Calculated properties

AlZnAsS [No. 160] (at T = 600 K) was studied in r2SCAN meta-GGA, where its lattice contribution to the thermal conductivity equals 7.7 W/(m·K), its isotopically pure κph equals 7.8 W/(m·K), its lattice thermal conductivity at a grain size of 100 nm equals 4.4 W/(m·K), its lattice thermal diffusivity equals 4.1 mm²/s, its isochoric volumetric heat capacity equals 1.89 MJ/(m³ K) and its heat-capacity-weighted anharmonic linewidth-to-frequency ratio in percent equals 2.4.

Within r2SCAN+rVV10, Cu2CdGeTe4 [I-42m] (at 300 K) is found to have a κL along a of 5.3 W/(m·K), a lattice thermal conductivity κl in the b direction of 5.3 W/(m·K) and a κL along c of 4.0 W/(m·K).

Within r2SCAN meta-GGA, NdNbO4 [C2/c] (at 300 K) is found to have a lattice contribution to the thermal conductivity of 3.7 W/(m·K), an isotopically pure κph of 3.7 W/(m·K), a lattice thermal conductivity at a grain size of 100 nm of 3.0 W/(m·K), a lattice thermal diffusivity of 1.6 mm²/s, an isochoric volumetric heat capacity of 2.38 MJ/(m³ K) and a heat-capacity-weighted anharmonic linewidth-to-frequency ratio in percent of 2.7.

Within r2SCAN meta-GGA, Zn2Si2SbAs3 [No. 5] (at T = 300 K) is found to have a κL along a of 16 W/(m·K), a lattice thermal conductivity κl in the b direction of 16 W/(m·K) and a κL along c of 17 W/(m·K).

Sr3Ca3TiS8 [R-3m] (at 300 K) was studied in r2SCAN+rVV10, where its κL along a equals 3.5 W/(m·K), its lattice thermal conductivity κl in the b direction equals 3.5 W/(m·K) and its κL along c equals 4.7 W/(m·K).

Nb2CoS6 [No. 2] (at T = 300 K) was studied in r2SCAN+rVV10, where its lattice contribution to the thermal conductivity equals 9.1 W/(m·K), its isotopically pure κph equals 9.2 W/(m·K), its lattice thermal conductivity at a grain size of 100 nm equals 6.4 W/(m·K), its lattice thermal diffusivity equals 4.8 mm²/s, its isochoric volumetric heat capacity equals 1.91 MJ/(m³ K) and its heat-capacity-weighted anharmonic linewidth-to-frequency ratio in percent equals 0.97.

Pt2BaP3 [No. 14] (at T = 600 K) was studied in r2SCAN meta-GGA, where its lattice contribution to the thermal conductivity equals 1.4 W/(m·K), its isotopically pure κph equals 1.4 W/(m·K), its lattice thermal conductivity at a grain size of 100 nm equals 1.1 W/(m·K), its lattice thermal diffusivity equals 0.78 mm²/s, its isochoric volumetric heat capacity equals 1.77 MJ/(m³ K) and its heat-capacity-weighted anharmonic linewidth-to-frequency ratio in percent equals 3.5.

NiGe3P4 [I-42m] (at 600 K) was studied in r2SCAN meta-GGA, where its lattice contribution to the thermal conductivity equals 23 W/(m·K), its isotopically pure κph equals 24 W/(m·K), its lattice thermal conductivity at a grain size of 100 nm equals 11 W/(m·K), its lattice thermal diffusivity equals 11 mm²/s, its isochoric volumetric heat capacity equals 2.12 MJ/(m³ K) and its heat-capacity-weighted anharmonic linewidth-to-frequency ratio in percent equals 1.2.

Within r2SCAN meta-GGA, LiLa2VO6 [P-1] (at 600 K) is found to have a κL along a of 2.8 W/(m·K), a lattice thermal conductivity κl in the b direction of 2.7 W/(m·K) and a κL along c of 1.5 W/(m·K).

tetragonal garnet CaGeO3 (at T = 600 K) was studied in r2SCAN meta-GGA, where its κL along a equals 2.8 W/(m·K), its lattice thermal conductivity κl in the b direction equals 2.8 W/(m·K) and its κL along c equals 2.8 W/(m·K).

delafossite FeAgO2 [No. 166] (at T = 600 K) was studied in r2SCAN+U, where its κL along a equals 7.5 W/(m·K), its lattice thermal conductivity κl in the b direction equals 7.5 W/(m·K) and its κL along c equals 11 W/(m·K).

Within r2SCAN+U, CaNiP2O7 [P-1] (at 300 K) is found to have a lattice contribution to the thermal conductivity of 2.2 W/(m·K), an isotopically pure κph of 2.2 W/(m·K), a lattice thermal conductivity at a grain size of 100 nm of 2.0 W/(m·K), a lattice thermal diffusivity of 0.91 mm²/s, an isochoric volumetric heat capacity of 2.42 MJ/(m³ K) and a heat-capacity-weighted anharmonic linewidth-to-frequency ratio in percent of 3.2.

Within r2SCAN meta-GGA, In2Ir4EuGe4 [No. 121] (at T = 300 K) is found to have a κL along a of 3.5 W/(m·K), a lattice thermal conductivity κl in the b direction of 3.5 W/(m·K) and a κL along c of 3.6 W/(m·K).

Sr2GaTaO6 [C2/m] (at 300 K) was studied in r2SCAN meta-GGA, where its lattice contribution to the thermal conductivity equals 4.6 W/(m·K), its isotopically pure κph equals 4.6 W/(m·K), its lattice thermal conductivity at a grain size of 100 nm equals 4.0 W/(m·K), its lattice thermal diffusivity equals 1.7 mm²/s, its isochoric volumetric heat capacity equals 2.71 MJ/(m³ K) and its heat-capacity-weighted anharmonic linewidth-to-frequency ratio in percent equals 3.0.

RhBiO3 [No. 161] (at T = 600 K) was studied in r2SCAN meta-GGA, where its lattice contribution to the thermal conductivity equals 4.6 W/(m·K), its isotopically pure κph equals 4.6 W/(m·K), its lattice thermal conductivity at a grain size of 100 nm equals 3.2 W/(m·K), its lattice thermal diffusivity equals 1.5 mm²/s, its isochoric volumetric heat capacity equals 3.15 MJ/(m³ K) and its heat-capacity-weighted anharmonic linewidth-to-frequency ratio in percent equals 4.3.

Within r2SCAN meta-GGA, Mg3SeO6 [No. 148] (at T = 300 K) is found to have a κL along a of 12 W/(m·K), a lattice thermal conductivity κl in the b direction of 12 W/(m·K) and a κL along c of 13 W/(m·K).

Within r2SCAN meta-GGA, Co21Sn2B6 [Fm-3m] (at 600 K) (remark: metallic, and in good metals electrons carry most of the heat; the lattice part leaves out scattering by electrons, so may be too high) is found to have a lattice contribution to the thermal conductivity of 2.8 W/(m·K), an isotopically pure κph of 2.8 W/(m·K), a lattice thermal conductivity at a grain size of 100 nm of 2.3 W/(m·K), a lattice thermal diffusivity of 0.69 mm²/s, an isochoric volumetric heat capacity of 3.96 MJ/(m³ K) and a heat-capacity-weighted anharmonic linewidth-to-frequency ratio in percent of 2.8.

Within r2SCAN meta-GGA, Sr4GeN4 [No. 14] (at T = 300 K) is found to have a κL along a of 2.3 W/(m·K), a lattice thermal conductivity κl in the b direction of 1.6 W/(m·K) and a κL along c of 1.6 W/(m·K).

Within r2SCAN+rVV10, Ga2Cs2As2O [No. 12] (at T = 300 K) is found to have a lattice contribution to the thermal conductivity of 2.4 W/(m·K), an isotopically pure κph of 2.4 W/(m·K), a lattice thermal conductivity at a grain size of 100 nm of 1.7 W/(m·K), a lattice thermal diffusivity of 1.6 mm²/s, an isochoric volumetric heat capacity of 1.49 MJ/(m³ K) and a heat-capacity-weighted anharmonic linewidth-to-frequency ratio in percent of 2.4.

CmCl3 [No. 176] (at T = 300 K) was studied in r2SCAN meta-GGA, where its lattice contribution to the thermal conductivity equals 2.0 W/(m·K), its isotopically pure κph equals 2.0 W/(m·K), its lattice thermal conductivity at a grain size of 100 nm equals 1.5 W/(m·K), its lattice thermal diffusivity equals 1.3 mm²/s, its isochoric volumetric heat capacity equals 1.56 MJ/(m³ K) and its heat-capacity-weighted anharmonic linewidth-to-frequency ratio in percent equals 3.1.

MnCu3Se2S2 [No. 35] (at T = 300 K) was studied in r2SCAN meta-GGA, where its lattice contribution to the thermal conductivity equals 5.1 W/(m·K), its isotopically pure κph equals 5.1 W/(m·K), its lattice thermal conductivity at a grain size of 100 nm equals 2.5 W/(m·K), its lattice thermal diffusivity equals 2.7 mm²/s, its isochoric volumetric heat capacity equals 1.84 MJ/(m³ K) and its heat-capacity-weighted anharmonic linewidth-to-frequency ratio in percent equals 2.5.

Zr3O [No. 155] (at T = 600 K) was studied in r2SCAN meta-GGA (remark: metallic, and in good metals electrons carry most of the heat; by r2SCAN, their part is 7.2 W/(m K) at 300 K; the lattice part leaves out scattering by electrons, so may be too high), where its κL along a equals 5.2 W/(m·K), its lattice thermal conductivity κl in the b direction equals 5.2 W/(m·K) and its κL along c equals 6.2 W/(m·K).

Within r2SCAN+U, FeAgO4 [No. 2] (at T = 300 K) is found to have a lattice contribution to the thermal conductivity of 5.0 W/(m·K), an isotopically pure κph of 5.0 W/(m·K), a lattice thermal conductivity at a grain size of 100 nm of 3.6 W/(m·K), a lattice thermal diffusivity of 1.8 mm²/s, an isochoric volumetric heat capacity of 2.75 MJ/(m³ K) and a heat-capacity-weighted anharmonic linewidth-to-frequency ratio in percent of 5.1.

IrLu6O12 [No. 148] (at T = 300 K) was studied in r2SCAN meta-GGA, where its lattice contribution to the thermal conductivity equals 4.1 W/(m·K), its isotopically pure κph equals 4.1 W/(m·K), its lattice thermal conductivity at a grain size of 100 nm equals 2.8 W/(m·K), its lattice thermal diffusivity equals 1.6 mm²/s, its isochoric volumetric heat capacity equals 2.58 MJ/(m³ K) and its heat-capacity-weighted anharmonic linewidth-to-frequency ratio in percent equals 2.1.

Within r2SCAN meta-GGA, AgKP2O6 [No. 14] (at T = 300 K) is found to have a lattice contribution to the thermal conductivity of 0.79 W/(m·K), an isotopically pure κph of 0.79 W/(m·K), a lattice thermal conductivity at a grain size of 100 nm of 0.75 W/(m·K), a lattice thermal diffusivity of 0.41 mm²/s and an isochoric volumetric heat capacity of 1.93 MJ/(m³ K).

scheelite-type CaMoO4 [I41/a] (at 300 K) was studied in r2SCAN meta-GGA, where its lattice contribution to the thermal conductivity equals 3.5 W/(m·K), its isotopically pure κph equals 3.5 W/(m·K), its lattice thermal conductivity at a grain size of 100 nm equals 2.9 W/(m·K), its lattice thermal diffusivity equals 1.5 mm²/s, its isochoric volumetric heat capacity equals 2.40 MJ/(m³ K) and its heat-capacity-weighted anharmonic linewidth-to-frequency ratio in percent equals 2.4. Experiment gives it a thermal conductivity of 3.97 W/(m K) (298 K).

AlMg30CuO32 [No. 123] (at T = 600 K) was studied in r2SCAN meta-GGA, where its lattice contribution to the thermal conductivity equals 11 W/(m·K), its isotopically pure κph equals 11 W/(m·K), its lattice thermal conductivity at a grain size of 100 nm equals 7.3 W/(m·K), its lattice thermal diffusivity equals 2.7 mm²/s, its isochoric volumetric heat capacity equals 4.11 MJ/(m³ K) and its heat-capacity-weighted anharmonic linewidth-to-frequency ratio in percent equals 2.4.

Pt2TlS3 [No. 164] (at T = 300 K) was studied in r2SCAN meta-GGA, where its κL along a equals 3.1 W/(m·K), its lattice thermal conductivity κl in the b direction equals 3.1 W/(m·K) and its κL along c equals 0.36 W/(m·K).

Within r2SCAN+U, Ba3CaFe2O9 [P63/mmc] (at 300 K) is found to have a κL along a of 2.5 W/(m·K), a lattice thermal conductivity κl in the b direction of 2.5 W/(m·K) and a κL along c of 2.8 W/(m·K).

Within r2SCAN meta-GGA, Al2CaAs2 [No. 166] (at T = 600 K) is found to have a κL along a of 6.7 W/(m·K), a lattice thermal conductivity κl in the b direction of 6.7 W/(m·K) and a κL along c of 5.8 W/(m·K).

Within r2SCAN meta-GGA, Zn2GeSiAs4 [No. 82] (at T = 300 K) is found to have a lattice contribution to the thermal conductivity of 19 W/(m·K), an isotopically pure κph of 20 W/(m·K), a lattice thermal conductivity at a grain size of 100 nm of 7.3 W/(m·K), a lattice thermal diffusivity of 11 mm²/s, an isochoric volumetric heat capacity of 1.73 MJ/(m³ K) and a heat-capacity-weighted anharmonic linewidth-to-frequency ratio in percent of 0.54.

Cr3B7O13I [F-43c] (at 300 K) was studied in r2SCAN+U, where its lattice contribution to the thermal conductivity equals 5.1 W/(m·K), its isotopically pure κph equals 5.3 W/(m·K), its lattice thermal conductivity at a grain size of 100 nm equals 3.6 W/(m·K), its lattice thermal diffusivity equals 2.1 mm²/s, its isochoric volumetric heat capacity equals 2.41 MJ/(m³ K) and its heat-capacity-weighted anharmonic linewidth-to-frequency ratio in percent equals 3.5.